DFT-r2SCAN gives Ba8O(O2)7 (space group C2/m) a cell volume of 785.2 Å³, a number of atoms in the cell of 46 and a volume per atom of 17.07 Å³.

DFT-r2SCAN gives hexagonal lithium carbide (LiC6) (space group P-6m2, no. 187) a cell volume V (Z = 1) of 56.28 Å³.

DFT-r2SCAN predicts that hexagonal Ti3Co2Sn3 intermetallic (space group P-62m, no. 189) has a unit cell volume of 135.4 Å³, a number of atoms in the cell of 8 and a volume per atom of 16.93 Å³.

vdW-DF2 predicts that tetragonal beryllium lead antimonide (BePbSb2) (space group I-42d, no. 122) has a unit cell volume (16 atoms) of 521.0 Å³.

DFT-PBE gives rhombohedral ordered MgSn0.5Ge0.5O3 (space group R3, no. 146) a unit-cell volume (hexagonal axes) of 326.2 Å³ and a number of atoms in the cell of 30.

HSE06+D3(BJ) gives Zn3Sb6SeS2 (space group Cm) a cell volume V (24 atoms) of 632.8 Å³ and a volume per atom of 26.37 Å³.

DFT-PBE predicts that WS2 (space group P63/mmc) has a cell volume (Z = 2) of 130.9 Å³.

optPBE-vdW predicts that tetragonal HfCd intermetallic (space group P4/nmm, no. 129) has a cell volume of 87.87 Å³ and a number of formula units Z of 2.

DFT-PBEsol gives tetragonal rubidium silver mercury telluride (RbAgHgTe2) (space group I-4m2, no. 119) a cell volume (Z = 2) of 309.3 Å³.

DFT-r2SCAN gives cubic strontium platinum oxide (Sr2Pt3O9) (space group I23, no. 197) a cell volume V (56 atoms) of 800.2 Å³.

DFT-PBE predicts that tetragonal terbium boride (TbB4) (space group P4/mbm, no. 127) has a volume of the conventional unit cell of 204.2 Å³, a number of atoms in the cell of 20 and a volume per atom of 10.21 Å³.

DFT-r2SCAN predicts that orthorhombic Nb4PdIn intermetallic (space group Cmmm, no. 65) has a unit cell volume of 214.2 Å³ and a number of atoms in the cell of 12.

optB86b-vdW gives TaNi2Si2 (space group I4/mmm) a unit-cell volume of 128.2 Å³, a number of atoms in the cell of 10 and a volume per atom of 12.82 Å³.

DFT (LDA) predicts that rhombohedral Zr2CO (space group R-3m, no. 166) has a cell volume V (hexagonal axes) of 145.9 Å³ and a number of atoms in the cell of 12.

r2SCAN+U gives orthorhombic cesium nickel palladium fluoride (CsNiPdF5) (space group Imma, no. 74) a volume of the conventional unit cell of 514.6 Å³ and a number of formula units Z of 4.

EAM (force field) predicts that trigonal Pt2Ni intermetallic (space group P-3m1, no. 164) has a volume of the unit cell of 40.69 Å³ and a number of atoms in the cell of 3.

DFT-r2SCAN predicts that cubic Zr3Al intermetallic (space group Pm-3n, no. 223) has a volume of the conventional unit cell (Z = 2) of 170.3 Å³.

PET-OMat-S+D3(BJ) (machine-learned potential) predicts that hexagonal indium gallium phosphide (InGa2P3) (space group P6_3mc, no. 186) has a conventional cell volume of 263.4 Å³, a number of formula units Z of 2 and a volume per atom of 21.95 Å³.

DFT-PBEsol gives orthorhombic Sn2Ge3Se5 (space group Immm, no. 71) a unit cell volume of 469.0 Å³ and a number of formula units Z of 2.

SevenNet-l3i5 (machine-learned potential) gives YSe (space group Pm-3m) a unit cell volume (Z = 1) of 45.14 Å³ and a volume per atom of 22.57 Å³.

DFT-PBE predicts that H4AsF (space group P63mc) (remark: doubtful) has a conventional cell volume of 331.1 Å³ and a number of formula units Z of 2.

DFT-r2SCAN predicts that tetragonal barium selenide (BaSe2) (space group I4/mmm, no. 139) has a cell volume of 203.2 Å³ and a number of formula units Z of 2.

DFT (LDA) gives trigonal HgSiAsH (space group P3m1, no. 156) a cell volume (4 atoms) of 83.35 Å³.

r2SCAN+rVV10 predicts that RbKAgAs (space group P21/m) has a volume of the unit cell of 243.9 Å³, a number of atoms in the cell of 8 and a volume per atom of 30.49 Å³.

optB88-vdW predicts that orthorhombic tantalum zirconium titanium nitride (TaZr2TiN4) (space group Cmmm, no. 65) has a unit cell volume (Z = 2) of 178.9 Å³.

DFT-r2SCAN predicts that monoclinic cesium gallium hydride (CsGaH3) (space group C2/m, no. 12) has a volume of the unit cell of 396.4 Å³, a number of formula units Z of 4 and a volume per atom of 19.82 Å³.

MACE-MPA-0 (machine-learned potential) gives cubic antiperovskite Sr3SiO (space group Pm-3m, no. 221) a unit cell volume of 128.5 Å³ and a number of formula units Z of 1.

MACE-MPA-0 (machine-learned potential) gives tetragonal Er2PdAg intermetallic (space group P4/mmm, no. 123) a volume of the unit cell of 89.33 Å³ and a number of atoms in the cell of 4.

PET-OMAD-S (machine-learned potential) predicts that Hf2Ti3NbN6 (space group P-6m2) has a unit cell volume of 122.0 Å³ and a number of atoms in the cell of 12.

DFT-r2SCAN gives rhombohedral KCuAgBiCl6 (space group R3, no. 146) a unit cell volume (hexagonal axes, Z = 3) of 878.3 Å³.

DFT-r2SCAN gives LiCa2CoH6 (space group Fm-3m) a volume of the conventional unit cell (Z = 4) of 365.6 Å³ and a volume per atom of 9.140 Å³.

B3LYP predicts that trigonal CaMg2Bi2 intermetallic (space group P-3m1, no. 164) has a conventional cell volume of 155.3 Å³ and a number of formula units Z of 1.